According to LAK, W3CrB4 [No. 44] (uniaxially strained by +1.5% along [100]) has a density of states within about 0.2 eV of the Fermi level of 0.379 states/eV per atom. At the DFT (r2SCAN) level, MnCu4Hg5 [P4/mmm] (+2.4% biaxial strain in the (001) plane, other dimensions held) shows a density of states within about 0.2 eV of the Fermi level of 0.297 states/eV per atom, a spin polarisation near the Fermi level of -11.90 %, a largest spin moment on one atom of 4.196 μB and a mean in-plane stress, positive in tension of 4.377 GPa. According to DFT (r2SCAN), a (0001) film of MnIr2Al4 (about 13 Å thick (on the ordered crystal's own axes), with Sn for the outermost Al) has a density of states within about 0.2 eV of the Fermi level of 0.471 states/eV per atom, a spin polarisation near the Fermi level of -17.16 % and a largest spin moment on one atom of 3.578 μB. At the BEEF-vdW level, WRuCo2 [No. 123] shows a density of states within about 0.2 eV of the Fermi level of 0.880 states/eV per atom, a mean Fermi velocity of 2.957 10⁵ m/s, a shear modulus (Hill average) of 155.4 GPa, a Young's modulus (Hill average) of 392.5 GPa, an elastic constant C11 of 420.2 GPa and an elastic constant C12 of 241.6 GPa.